Calculated properties

At the r2SCAN meta-GGA level, Cs3CaTc2O8 (P-3m1) shows a Tc local moment of 0.63 μB.
According to r2SCAN meta-GGA, Ni<sub>2</sub>Rh<sub>3</sub>Cu (C2/c, no. 15) has a Ni local moment of 0.93 μB and a Cu local moment of 0.13 μB.
According to r2SCAN meta-GGA, Fe<sub>2</sub>Pt<sub>5</sub> (C2/c, no. 15) has a Fe local moment of 3.44 μB.
At the r2SCAN meta-GGA level, SrMnNiGe<sub>2</sub> (I-4m2, no. 119) shows a Mn local moment of 3.51 μB and a Ge local moment of -0.09 μB.
At the r2SCAN meta-GGA level, NaCu<sub>3</sub>MnSe<sub>4</sub> (P-43m, no. 215) shows a Cu local moment of -0.13 μB, a Mn local moment of 3.44 μB and a Se local moment of -0.07 μB.
At the r2SCAN meta-GGA level, HfCo4Ag (F-43m) shows a Hf local moment of -0.37 μB, a Co local moment of 1.77 μB and an Ag local moment of -0.05 μB.
At the r2SCAN+U level, FrNiFeF<sub>6</sub> (Imma, no. 74) shows a Ni local moment of -1.73 μB and a Fe local moment of 4.07 μB.
According to r2SCAN+rVV10, C<sub>12</sub>H<sub>36</sub>Br<sub>2</sub>P<sub>4</sub>Tc (I-42m, no. 121) has a Tc local moment of 0.65 μB and a Br local moment of 0.03 μB.